Calculated properties

| Crystal | Symmetry | Theory | Result |
|---|---|---|---|
| Pd₉CrV₂ | P4/mmm | r2SCAN | logarithmic volume derivative of the magnetic moment 1.07; bulk modulus −V(∂P/∂V) 173 GPa |
| InZnScO₄ | Imma | PET-OMat-S (machine-learned potential) | arithmetic mean of the Voigt and Reuss shear moduli 63.44 GPa; Hill-averaged Young's modulus 165.3 GPa; Poisson's ratio from the Hill-averaged bulk and shear moduli 0.303; polycrystalline longitudinal sound velocity 6.458 km/s; speed of sound (shear waves, polycrystal) 3.433 km/s; Debye temperature derived from elastic moduli 489.0 K |
| IrNi₂Hf₃ | Cmmm | r2SCAN | interband part of Im ε(ω) at a photon energy of 0.5 eV 81; interband part of Im ε(ω) at a photon energy of 0.75 eV 33; interband part of Im ε(ω) at a photon energy of 1 eV 28; interband part of Im ε(ω) at a photon energy of 1.25 eV 30; interband part of Im ε(ω) at a photon energy of 1.5 eV 19; interband part of Im ε(ω) at a photon energy of 2 eV 14 |
| Mn₂La₃O₇ | I4/mmm | PBEsol+DMFT | largest lasting magnetic moment of any d shell in the paramagnetic regime 4.271 Bohr magnetons; max. instantaneous d moment 4.356 Bohr magnetons |